Simulation summary

Calculations on hexagonal Y3Pt2CuIn3 [P-62m, no. 189] with DFT (r2SCAN) yield an Y 4d electron count per atom (filled states) of 2.1, a barycentre of the filled part of the Y 4d band referenced to the Fermi energy of -2.52 eV, a Pt 5d electron count per atom (filled states) of 9.0, a barycentre of the filled part of the Pt 5d band referenced to the Fermi energy of -3.36 eV, a Cu 3d electron count per atom (filled states) of 9.7 and a barycentre of the filled part of the Cu 3d band referenced to the Fermi energy of -3.35 eV.